{"formula": "VRu2Si", "sg": "Fm-3m", "xc": "DFT (r2SCAN)", "remark": "not the ground state; doubtful: two programs disagree under PBEsol", "imaginary refractive index (193 nm)": 2.650}